Computed values

Within r²SCAN with HSE06 band edges, Zn$_4$O(AsO$_4$)$_2$ (P2$_1$/c) is found to have a n type limit below conduction band of 0.21 eV.